## Ag₂MgGaS₄ (I-4)
r²SCAN results
⟨q_Bader⟩(Ag): 0.49 e
⟨q_Bader⟩(Mg): 1.67 e
⟨q_Bader⟩(Ga): 1.32 e
⟨q_Bader⟩(S): -0.99 e